DFT-r2SCAN gives Ga<sub>4</sub>Ti<sub>2</sub>Er in I4/mmm a reflectance at a wavelength of 450 nm of 48 %, a reflectance at a wavelength of 550 nm of 49 %, a reflectance at a wavelength of 633 nm of 52 % and a reflectance at a wavelength of 650 nm of 52 %.
DFT-r2SCAN gives InZn<sub>5</sub> in P4/mmm a reflectance at a wavelength of 450 nm of 87 %, a reflectance at a wavelength of 550 nm of 82 %, a reflectance at a wavelength of 633 nm of 82 % and a reflectance at a wavelength of 650 nm of 83 %.
DFT-r2SCAN predicts that In<sub>4</sub>Sr in Cmcm has a reflectance at a wavelength of 450 nm of 75 %, a reflectance at a wavelength of 550 nm of 74 %, a reflectance at a wavelength of 633 nm of 76 % and a reflectance at a wavelength of 650 nm of 77 %.
DFT-r2SCAN predicts that GaLa<sub>2</sub>Ge<sub>2</sub> in C2/m has a reflectance at a wavelength of 450 nm of 48 %, a reflectance at a wavelength of 550 nm of 50 %, a reflectance at a wavelength of 633 nm of 48 % and a reflectance at a wavelength of 650 nm of 48 %.
DFT-r2SCAN predicts that Heusler ScPd2Al in Fm-3m has a reflectance at a wavelength of 450 nm of 33 %, a reflectance at a wavelength of 550 nm of 31 %, a reflectance at a wavelength of 633 nm of 61 % and a reflectance at a wavelength of 650 nm of 65 %.
DFT-r2SCAN predicts that Ru2MoSi in P4/mmm has a reflectance at a wavelength of 450 nm of 55 %, a reflectance at a wavelength of 550 nm of 61 %, a reflectance at a wavelength of 633 nm of 58 % and a reflectance at a wavelength of 650 nm of 57 %.
r²SCAN+rVV10 gives InYTe<sub>2</sub> in R-3m a reflectance at a wavelength of 450 nm of 48 %, a reflectance at a wavelength of 550 nm of 39 %, a reflectance at a wavelength of 633 nm of 36 % and a reflectance at a wavelength of 650 nm of 36 %.
DFT-r2SCAN predicts that Nb<sub>8</sub>C<sub>2</sub>N in C2/m has a reflectance at a wavelength of 450 nm of 54 %, a reflectance at a wavelength of 550 nm of 54 %, a reflectance at a wavelength of 633 nm of 55 % and a reflectance at a wavelength of 650 nm of 55 %.
DFT-r2SCAN predicts that V2MnFe in P4/mmm has a reflectance at a wavelength of 450 nm of 51 %, a reflectance at a wavelength of 550 nm of 48 %, a reflectance at a wavelength of 633 nm of 48 % and a reflectance at a wavelength of 650 nm of 48 %.
DFT-r2SCAN predicts that ZnPd<sub>6</sub>Sc<sub>5</sub> in Immm has a reflectance at a wavelength of 450 nm of 28 %, a reflectance at a wavelength of 550 nm of 38 %, a reflectance at a wavelength of 633 nm of 55 % and a reflectance at a wavelength of 650 nm of 60 %.
r²SCAN+rVV10 predicts that Au<sub>2</sub>Ba<sub>3</sub>As<sub>4</sub> in C2/m has a reflectance at a wavelength of 450 nm of 39 %, a reflectance at a wavelength of 550 nm of 38 %, a reflectance at a wavelength of 633 nm of 37 % and a reflectance at a wavelength of 650 nm of 38 %.
DFT-r2SCAN gives CaIrZnSn in Cmc21 a reflectance at a wavelength of 450 nm of 46 %, a reflectance at a wavelength of 550 nm of 48 %, a reflectance at a wavelength of 633 nm of 58 % and a reflectance at a wavelength of 650 nm of 60 %.
DFT-r2SCAN gives Mo<sub>2</sub>WTa in P4/mmm a reflectance at a wavelength of 450 nm of 53 %, a reflectance at a wavelength of 550 nm of 52 %, a reflectance at a wavelength of 633 nm of 58 % and a reflectance at a wavelength of 650 nm of 59 %.
DFT-r2SCAN predicts that NbVCr in Imma has a reflectance at a wavelength of 450 nm of 62 %, a reflectance at a wavelength of 550 nm of 64 %, a reflectance at a wavelength of 633 nm of 63 % and a reflectance at a wavelength of 650 nm of 63 %.
DFT-r2SCAN gives Ga<sub>4</sub>Ru<sub>5</sub>Hf in P4/mmm a reflectance at a wavelength of 450 nm of 43 %, a reflectance at a wavelength of 550 nm of 43 %, a reflectance at a wavelength of 633 nm of 37 % and a reflectance at a wavelength of 650 nm of 36 %.
DFT-r2SCAN predicts that SnAg<sub>6</sub>Mg in P4/mmm has a reflectance at a wavelength of 450 nm of 65 %, a reflectance at a wavelength of 550 nm of 77 %, a reflectance at a wavelength of 633 nm of 78 % and a reflectance at a wavelength of 650 nm of 79 %.
DFT-r2SCAN gives Cu<sub>5</sub>MgSc<sub>4</sub> in P4/mmm a reflectance at a wavelength of 450 nm of 34 %, a reflectance at a wavelength of 550 nm of 48 %, a reflectance at a wavelength of 633 nm of 53 % and a reflectance at a wavelength of 650 nm of 55 %.
DFT-r2SCAN gives Al<sub>2</sub>In<sub>2</sub>Sr<sub>3</sub> in C2/m a reflectance at a wavelength of 450 nm of 49 %, a reflectance at a wavelength of 550 nm of 51 %, a reflectance at a wavelength of 633 nm of 53 % and a reflectance at a wavelength of 650 nm of 54 %.
DFT-r2SCAN predicts that Ga<sub>2</sub>InSc in P4/mmm has a reflectance at a wavelength of 450 nm of 66 %, a reflectance at a wavelength of 550 nm of 72 %, a reflectance at a wavelength of 633 nm of 71 % and a reflectance at a wavelength of 650 nm of 70 %.
DFT-r2SCAN predicts that Al<sub>4</sub>PtPd<sub>3</sub>La<sub>2</sub> in P-4m2 has a reflectance at a wavelength of 450 nm of 48 %, a reflectance at a wavelength of 550 nm of 60 %, a reflectance at a wavelength of 633 nm of 62 % and a reflectance at a wavelength of 650 nm of 62 %.
DFT-r2SCAN gives AlPt<sub>6</sub>Nb in P4/mmm a reflectance at a wavelength of 450 nm of 63 %, a reflectance at a wavelength of 550 nm of 59 %, a reflectance at a wavelength of 633 nm of 57 % and a reflectance at a wavelength of 650 nm of 57 %.
r²SCAN+rVV10 gives In<sub>2</sub>CuTe<sub>4</sub> in C2/m a reflectance at a wavelength of 450 nm of 41 %, a reflectance at a wavelength of 550 nm of 37 %, a reflectance at a wavelength of 633 nm of 34 % and a reflectance at a wavelength of 650 nm of 34 %.
DFT-r2SCAN predicts that AlCr<sub>8</sub>V<sub>3</sub> in P3m1 has a reflectance at a wavelength of 450 nm of 63 %, a reflectance at a wavelength of 550 nm of 63 %, a reflectance at a wavelength of 633 nm of 61 % and a reflectance at a wavelength of 650 nm of 61 %.
DFT-r2SCAN predicts that SnCu<sub>7</sub> in Fm-3m has a reflectance at a wavelength of 450 nm of 59 %, a reflectance at a wavelength of 550 nm of 64 %, a reflectance at a wavelength of 633 nm of 75 % and a reflectance at a wavelength of 650 nm of 77 %.